* Ni3Cu (Pm-3m): Meep, on r2SCAN dense L/S contrast of the mask 93.4 %, mask ΔBF between two pitches 11.4 nm